DFT results

formula; space group; system; method; zinc heat of solution [eV]; solution energy of Zn at the solubility limit [eV]; Zn-induced volume change per dopant atom [Å^3]
orthorhombic cobalt monoboride; Pnma; dilute Zn impurity; r²SCAN; 1.38; 1.38; 3.7